Computed values

Q: What does DFT-r2SCAN give for orthorhombic lanthanum tantalate (uniaxial [100] strain of +1.5%)?
A: The first-shell Ta bond distance (max.) is 2.076 Å and the average lateral strain is -0.493 %.

Task: estimate the DFT-HSE06 result for Ta2O5 in C2/m (-2.25% biaxial strain in the (010) plane).
Answer: first-shell Ta bond distance (max.) 2.038 Å